Computed values

Mn<sub>2</sub>NiPdAl<sub>4</sub> (space group Pmmm, No. 47), superlattice period 1 + 1
functional: BEEF-vdW
calculated bandgap energy: 0.0 eV

FeGaTeO<sub>6</sub> (space group P-31c, No. 163)
functional: r2SCAN+U
stiffness matrix element C<sub>11</sub>: 353 GPa
stiffness matrix element C<sub>12</sub>: 158 GPa
stiffness matrix element C<sub>13</sub>: 116 GPa
stiffness matrix element C<sub>33</sub>: 249 GPa
stiffness matrix element C<sub>44</sub>: 102 GPa
stiffness matrix element C<sub>15</sub>: -3.2 GPa

CuAuIn (space group Imma)
functional: r²SCAN
cell volume per atom: 17 Å^3/atom

ScCoNiSi<sub>2</sub> (space group I-4m2, No. 119)
functional: r2SCAN+SOC
m<sub>L</sub>(Ni) with spins along the c direction: 0.011 Bohr magnetons
Ni orbital moment for magnetization along the a axis: 0.003 Bohr magnetons